- Nb3SnS6 in P6_322: PBEsol + spin-orbit coupling TCR at 300 K 0.39 % per K, ρ(77 K) 6.3 μΩ-cm, resistivity of a 8 nm nanowire along the most favorable of the three axes at 300 K 59 μΩ-cm, current-weighted electron mean free path at 300 K 6.5 nm, Drude lifetime τD at T = 300 K 17 fs, electronic thermal conductivity LσT at 300 K (Wiedemann–Franz) 13 W m-1 K-1
- LaIrP in I41md: PBEsol + spin-orbit coupling TCR at 300 K 0.35 % per K, ρ(77 K) 24 μΩ-cm, resistivity of a 8 nm nanowire along the most favorable of the three axes at 300 K 140 μΩ-cm, current-weighted electron mean free path at 300 K 1.8 nm, Drude lifetime τD at T = 300 K 4.6 fs, electronic thermal conductivity LσT at 300 K (Wiedemann–Franz) 5.6 W m-1 K-1